DFT results

YRh₃Sn₂ intermetallic [P6mm] was studied in r2SCAN meta-GGA, where its energy above hull (E_hull) equals 3 meV/atom, its cohesive energy equals 5.21 eV per atom, its DOS at E_F equals 0.24 per eV per atom, its γ_bare equals 3.36 mJ/(mol K²), its density equals 8.95 g/cm3 and its formation energy per atom including spin-orbit coupling equals -0.716 eV per atom.
ScNb4Mn5 [P4/mmm] was studied in r2SCAN meta-GGA, where its energy above hull (E_hull) equals 104 meV/atom, its cohesive energy equals 4.54 eV per atom, its DOS at E_F equals 0.66 per eV per atom, its γ_bare equals 15.6 mJ/(mol K²) and its density equals 7.43 g/cm3.
Ba₃Co₂Sn₇ intermetallic [Cmmm] was studied in r2SCAN meta-GGA, where its energy above hull (E_hull) equals 169 meV/atom, its cohesive energy equals 3.55 eV per atom, its DOS at E_F equals 0.59 per eV per atom, its γ_bare equals 16.7 mJ/(mol K²), its density equals 6.73 g/cm3 and its formation energy per atom including spin-orbit coupling equals -0.354 eV per atom.
Within r2SCAN meta-GGA, Co₄Ir intermetallic [Imma] is found to have an energy above hull (E_hull) of 43 meV/atom, a cohesive energy of 5.16 eV per atom, a DOS at E_F of 0.67 per eV per atom, a γ_bare of 7.90 mJ/(mol K²), a density of 12.18 g/cm3 and a formation energy per atom including spin-orbit coupling of 0.043 eV per atom.
Within r2SCAN meta-GGA, Ca5Ni17Ge8 [Amm2] is found to have an energy above hull (E_hull) of 0.0 meV/atom, a cohesive energy of 4.44 eV per atom, a DOS at E_F of 0.54 per eV per atom, a γ_bare of 37.8 mJ/(mol K²) and a density of 6.64 g/cm3.
Sr₆ZnIn₃ intermetallic [P2₁/m] was studied in r2SCAN meta-GGA, where its energy above hull (E_hull) equals 47 meV/atom, its cohesive energy equals 2.31 eV per atom, its DOS at E_F equals 0.39 per eV per atom, its γ_bare equals 9.2 mJ/(mol K²) and its density equals 4.39 g/cm3.
Ti₆C₂O₃N [C2/m] was studied in r2SCAN meta-GGA, where its energy above hull (E_hull) equals 6 meV/atom, its cohesive energy equals 6.81 eV per atom, its DOS at E_F equals 0.43 per eV per atom, its γ_bare equals 12.2 mJ/(mol K²) and its density equals 5.23 g/cm3.
Ca₂AuSn₂ intermetallic [C2/m] was studied in r2SCAN meta-GGA, where its energy above hull (E_hull) equals 6 meV/atom, its cohesive energy equals 3.60 eV per atom, its DOS at E_F equals 0.29 per eV per atom, its γ_bare equals 3.35 mJ/(mol K²), its density equals 6.45 g/cm3 and its formation energy per atom including spin-orbit coupling equals -0.785 eV per atom.
the calcium iridium aluminum silicide CaIrAlSi₂ [I-4m2] was studied in r2SCAN meta-GGA, where its energy above hull (E_hull) equals 30 meV/atom, its cohesive energy equals 5.13 eV per atom, its DOS at E_F equals 0.25 per eV per atom, its γ_bare equals 2.90 mJ/(mol K²), its density equals 6.22 g/cm3 and its formation energy per atom including spin-orbit coupling equals -0.692 eV per atom.
Within r2SCAN meta-GGA, Fe₃RuIr₄ intermetallic [Pmma] is found to have an energy above hull (E_hull) of 71 meV/atom, a cohesive energy of 6.19 eV per atom, a DOS at E_F of 0.70 per eV per atom, a γ_bare of 13.20 mJ/(mol K²), a density of 16.03 g/cm3 and a formation energy per atom including spin-orbit coupling of -0.094 eV per atom.
TaNb₂Pd intermetallic [P4mm] was studied in r2SCAN meta-GGA, where its energy above hull (E_hull) equals 82 meV/atom, its cohesive energy equals 6.35 eV per atom, its DOS at E_F equals 1.00 per eV per atom, its γ_bare equals 9.40 mJ/(mol K²), its density equals 11.39 g/cm3 and its formation energy per atom including spin-orbit coupling equals -0.122 eV per atom.
Ti₃V₂Zn intermetallic [P4/mmm] was studied in r2SCAN meta-GGA, where its energy above hull (E_hull) equals 0.0 meV/atom, its cohesive energy equals 4.27 eV per atom, its DOS at E_F equals 0.38 per eV per atom, its γ_bare equals 5.34 mJ/(mol K²) and its density equals 5.41 g/cm3.
Within r2SCAN meta-GGA, MoPt₅ intermetallic [Cmmm] is found to have an energy above hull (E_hull) of 40 meV/atom, a cohesive energy of 5.88 eV per atom, a DOS at E_F of 0.96 per eV per atom, a γ_bare of 13.56 mJ/(mol K²), a density of 19.41 g/cm3 and a formation energy per atom including spin-orbit coupling of -0.196 eV per atom.
the potassium protactinium uranium selenide K₂PaUSe₄ [P2/m] was studied in r2SCAN+rVV10, where its energy above hull (E_hull) equals 14 meV/atom, its cohesive energy equals 4.78 eV per atom, its DOS at E_F equals 0.35 per eV per atom, its γ_bare equals 6.64 mJ/(mol K²), its density equals 6.13 g/cm3 and its formation energy per atom including spin-orbit coupling equals -1.581 eV per atom.
Within r2SCAN meta-GGA, the yttrium copper silicide YCu₂Si [Cmcm] is found to have an energy above hull (E_hull) of 89 meV/atom, a cohesive energy of 4.61 eV per atom, a DOS at E_F of 0.46 per eV per atom, a γ_bare of 4.28 mJ/(mol K²) and a density of 6.24 g/cm3.
EuTl₃ intermetallic [P6₃/mmc] was studied in r2SCAN meta-GGA, where its energy above hull (E_hull) equals 8 meV/atom, its cohesive energy equals 2.44 eV per atom, its DOS at E_F equals 0.68 per eV per atom, its γ_bare equals 6.40 mJ/(mol K²), its density equals 11.07 g/cm3 and its formation energy per atom including spin-orbit coupling equals -0.377 eV per atom.
the cesium neptunium vanadium fluoride Cs₂NpV₃F₁₂ [R-3m] was studied in r2SCAN+U, where its energy above hull (E_hull) equals 49 meV/atom, its DOS at E_F equals 0.16 per eV per atom, its γ_bare equals 6.7 mJ/(mol K²), its density equals 4.90 g/cm3 and its formation energy per atom including spin-orbit coupling equals -3.319 eV per atom.
Within r2SCAN meta-GGA, the nickel copper germanide Ni₄Cu₃Ge [Pmma] is found to have an energy above hull (E_hull) of 54 meV/atom, a cohesive energy of 4.34 eV per atom, a DOS at E_F of 0.47 per eV per atom, a γ_bare of 8.88 mJ/(mol K²) and a density of 9.31 g/cm3.
the lanthanum silver tin germanide La₃Ag₄Sn₂Ge₂ [Immm] was studied in r2SCAN meta-GGA, where its energy above hull (E_hull) equals 0.0 meV/atom, its cohesive energy equals 4.07 eV per atom, its DOS at E_F equals 0.25 per eV per atom, its γ_bare equals 6.5 mJ/(mol K²), its density equals 7.83 g/cm3 and its formation energy per atom including spin-orbit coupling equals -0.656 eV per atom.
Within r2SCAN meta-GGA, TiInBi intermetallic [Ima2] is found to have an energy above hull (E_hull) of 107 meV/atom, a cohesive energy of 3.23 eV per atom, a DOS at E_F of 0.66 per eV per atom, a γ_bare of 4.62 mJ/(mol K²), a density of 8.64 g/cm3 and a formation energy per atom including spin-orbit coupling of -0.089 eV per atom.
Ca2TiRh5B2 [P4/mbm] was studied in r2SCAN meta-GGA, where its energy above hull (E_hull) equals 18 meV/atom, its cohesive energy equals 5.51 eV per atom, its DOS at E_F equals 0.29 per eV per atom, its γ_bare equals 6.8 mJ/(mol K²) and its density equals 7.84 g/cm3.
NbV14W [Cmmm] was studied in r2SCAN meta-GGA, where its energy above hull (E_hull) equals 27 meV/atom, its cohesive energy equals 4.99 eV per atom, its DOS at E_F equals 1.14 per eV per atom, its γ_bare equals 43.2 mJ/(mol K²), its density equals 7.37 g/cm3 and its formation energy per atom including spin-orbit coupling equals -0.002 eV per atom.
LaCu2In4 [Pnma] was studied in r2SCAN meta-GGA, where its energy above hull (E_hull) equals 31 meV/atom, its cohesive energy equals 3.38 eV per atom, its DOS at E_F equals 0.31 per eV per atom, its γ_bare equals 5.11 mJ/(mol K²) and its density equals 7.96 g/cm3.
the yttrium scandium nickel silicide YScNi₂Si₄ [Amm2] was studied in r2SCAN meta-GGA, where its energy above hull (E_hull) equals 12 meV/atom, its cohesive energy equals 5.33 eV per atom, its DOS at E_F equals 0.35 per eV per atom, its γ_bare equals 6.56 mJ/(mol K²) and its density equals 4.88 g/cm3.
Pd2Al3 [I4/mmm] was studied in r2SCAN meta-GGA, where its energy above hull (E_hull) equals 82 meV/atom, its cohesive energy equals 4.52 eV per atom, its DOS at E_F equals 0.23 per eV per atom, its γ_bare equals 2.70 mJ/(mol K²) and its density equals 6.71 g/cm3. Measurements on Pd2Al3 (P-3m1) find a density of 6.132 g/cm³ (X-ray).
ZnAl₂ intermetallic [P-3m1] was studied in r2SCAN meta-GGA, where its energy above hull (E_hull) equals 26 meV/atom, its cohesive energy equals 2.86 eV per atom, its DOS at E_F equals 0.33 per eV per atom, its γ_bare equals 2.37 mJ/(mol K²) and its density equals 4.26 g/cm3.
Within r2SCAN+rVV10, the francium copper chloride Fr₃Cu₂Cl₈ [C2/m] is found to have an energy above hull (E_hull) of 58 meV/atom, a DOS at E_F of 0.22 per eV per atom, a γ_bare of 6.8 mJ/(mol K²), a density of 4.37 g/cm3 and a formation energy per atom including spin-orbit coupling of -1.434 eV per atom.
Within r2SCAN meta-GGA, the titanium chromium phosphide TiCr₆P₄ [P-6m2] is found to have an energy above hull (E_hull) of 51 meV/atom, a cohesive energy of 4.09 eV per atom, a DOS at E_F of 0.40 per eV per atom, a γ_bare of 10.4 mJ/(mol K²) and a density of 5.77 g/cm3.
Within r2SCAN meta-GGA, Mg4Rh2Cu [R-3m] is found to have an energy above hull (E_hull) of 93 meV/atom, a cohesive energy of 3.37 eV per atom, a DOS at E_F of 0.33 per eV per atom, a γ_bare of 5.39 mJ/(mol K²) and a density of 5.23 g/cm3.
Within r2SCAN meta-GGA, Y₂Ru₂Ga intermetallic [Immm] is found to have an energy above hull (E_hull) of 8 meV/atom, a cohesive energy of 5.23 eV per atom, a DOS at E_F of 0.71 per eV per atom, a γ_bare of 8.35 mJ/(mol K²) and a density of 7.47 g/cm3.
Within r2SCAN meta-GGA, the lithium strontium gold antimonide Li₂SrAu₂Sb₂ [R-3m] is found to have an energy above hull (E_hull) of 0.0 meV/atom, a cohesive energy of 3.19 eV per atom, a DOS at E_F of 0.12 per eV per atom, a γ_bare of 1.96 mJ/(mol K²), a density of 7.57 g/cm3 and a formation energy per atom including spin-orbit coupling of -0.780 eV per atom.
Within r2SCAN+rVV10, NaAuScTe3 [Cmcm] is found to have an energy above hull (E_hull) of 99 meV/atom, a cohesive energy of 3.65 eV per atom, a DOS at E_F of 0.39 per eV per atom, a γ_bare of 5.46 mJ/(mol K²), a density of 6.58 g/cm3 and a formation energy per atom including spin-orbit coupling of -0.869 eV per atom.